First-principles data

DFT (r2SCAN) run on Cd1 Mg3 Se4 [No. 215] finished: transverse speed of sound in a polycrystal = 2.105 km/s, elastic Debye temperature = 235.3 K